{"formula": "BaMgCoGa2", "sg": "P4/mmm", "xc": "DFT (r2SCAN)", "unit cell volume [Å³]": 108.7, "number of formula units Z": 1}
{"formula": "B33 ZrNi", "xc": "r2SCAN+D4", "unit cell volume (8 atoms) [Å³]": 131.6, "volume per atom [Å³]": 16.45}
{"formula": "CaGa2B2O7", "sg": "R-3c", "xc": "DFT-PBEsol", "unit cell volume (hexagonal axes, 72 atoms) [Å³]": 988.0}
{"formula": "tantalum disilicide (TaSi2)", "sg": "I4/mmm", "xc": "DFT-PBE", "unit cell volume [Å³]": 88.56, "number of atoms in the cell": 6, "volume per atom [Å³]": 14.76}
{"formula": "CoNi2Al2", "sg": "R-3m", "xc": "DFT-PBEsol", "unit cell volume (hexagonal axes) [Å³]": 174.5, "number of atoms in the cell": 15}
{"formula": "W2MoPd", "sg": "P4/nmm", "xc": "DFT (r2SCAN)", "unit cell volume [Å³]": 124.2, "number of formula units Z": 2}
{"formula": "BaSnO3", "sg": "R-3", "xc": "rigid-ion Morse (force field)", "unit cell volume (hexagonal axes, 30 atoms) [Å³]": 486.0}
{"formula": "strontium carbonate (SrCO3)", "sg": "R3m", "xc": "SevenNet-0 (machine-learned potential)", "unit cell volume (hexagonal axes, Z = 3) [Å³]": 201.6}
{"formula": "La2NiCu", "sg": "Amm2", "xc": "DFT (LDA)", "unit cell volume (Z = 2) [Å³]": 175.5}
{"formula": "ZrIrSi", "sg": "Pnma", "xc": "MACE-MPA-0 (machine-learned potential)", "unit cell volume [Å³]": 196.3, "number of formula units Z": 4}
{"formula": "InHfTi2N4", "sg": "P2/m", "xc": "DFT (r2SCAN)", "unit cell volume [Å³]": 87.16, "number of formula units Z": 1, "volume per atom [Å³]": 10.89}
{"formula": "MgTi36CdSi16N18", "sg": "P-6m2", "xc": "DFT (r2SCAN)", "unit cell volume [Å³]": 894.2, "number of atoms in the cell": 72}
{"formula": "tin(IV) carbonate (Sn(CO3)2)", "sg": "P21/c", "xc": "DFT (r2SCAN)", "unit cell volume [Å³]": 203.6, "number of atoms in the cell": 18}
{"formula": "MgGeN2", "sg": "R-3m", "xc": "hybrid DFT (HSE06)", "unit cell volume (hexagonal axes) [Å³]": 111.8, "number of formula units Z": 3}
{"formula": "WMo3N2", "sg": "Imm2", "xc": "DFT-PBEsol", "unit cell volume [Å³]": 143.6, "number of formula units Z": 2}
{"formula": "Na2InGaSe4", "sg": "I-4", "xc": "DFT (r2SCAN)", "unit cell volume [Å³]": 454.4, "number of atoms in the cell": 16}
{"formula": "CaIn2BaCl6", "sg": "R3", "xc": "DFT (r2SCAN)", "unit cell volume (hexagonal axes, 30 atoms) [Å³]": 1011}
{"formula": "Na4LiCuF8", "sg": "Cmmm", "xc": "DFT (r2SCAN)", "unit cell volume (Z = 2) [Å³]": 367.6, "volume per atom [Å³]": 13.13}
{"formula": "In3AlBi4", "sg": "P3m1", "xc": "MACE-MPA-0+D3(BJ) (machine-learned potential)", "unit cell volume [Å³]": 290.3, "number of formula units Z": 1}
{"formula": "manganese thiochromite (MnCr2S4)", "sg": "Pm", "xc": "DFT (r2SCAN)", "unit cell volume [Å³]": 503.7, "number of formula units Z": 4, "volume per atom [Å³]": 17.99}
{"formula": "LiPtInGa", "sg": "F-43m", "xc": "DFT-PBEsol", "unit cell volume (Z = 4) [Å³]": 253.3}
{"formula": "In6Sb3Te2Se", "sg": "C2/m", "xc": "DFT-PBEsol", "unit cell volume (24 atoms) [Å³]": 658.3, "volume per atom [Å³]": 27.43}
{"formula": "TiNiAs", "sg": "Pnma", "xc": "DFT-PBE", "unit cell volume (12 atoms) [Å³]": 166.8}
{"formula": "Ta2Mo2GeSi7", "sg": "P4mm", "xc": "DFT-PBE", "unit cell volume [Å³]": 172.9, "number of formula units Z": 1, "volume per atom [Å³]": 14.41}
{"formula": "Sn4Si4C5Ge3", "sg": "P3m1", "xc": "DFT (LDA)", "unit cell volume [Å³]": 261.8, "number of atoms in the cell": 16, "volume per atom [Å³]": 16.36}
{"formula": "NaTlTe2", "sg": "I4/mcm", "xc": "r2SCAN+rVV10", "unit cell volume [Å³]": 498.4, "number of atoms in the cell": 16, "volume per atom [Å³]": 31.15}
{"formula": "Cu2BeGeSe4", "sg": "I-4", "xc": "r2SCAN+rVV10", "unit cell volume [Å³]": 320.5, "number of formula units Z": 2, "volume per atom [Å³]": 20.03}
{"formula": "NbTi4Mo", "sg": "P3m1", "xc": "DFT-PBEsol", "unit cell volume (6 atoms) [Å³]": 97.07}
{"formula": "Li2HOCl", "sg": "P4mm", "xc": "DFT (LDA)", "unit cell volume (Z = 1) [Å³]": 52.42, "volume per atom [Å³]": 10.48}
{"formula": "V5Co", "sg": "P2/m", "xc": "MACE-MPA-0 (machine-learned potential)", "unit cell volume (6 atoms) [Å³]": 77.14, "volume per atom [Å³]": 12.86}
{"formula": "K2NaAlAs2", "sg": "Ibam", "xc": "PET-MAD-S 1.6+D3(BJ) (machine-learned potential)", "unit cell volume (24 atoms) [Å³]": 629.9, "volume per atom [Å³]": 26.24}
{"formula": "Al4AsSb3", "sg": "I-42m", "xc": "PET-OMAD-S (machine-learned potential)", "unit cell volume [Å³]": 438.9, "number of formula units Z": 2}